DFT results

| Formula | Space group | Method | Absorption of a small sphere in water (400 to 700 nm) [μm²/μm³] | Absorption of a small sphere in water (700 to 1350 nm) [μm²/μm³] |
|---|---|---|---|---|
| L12 TaCo3 | Pm-3m | r2SCAN | 6.3 | 2.3 |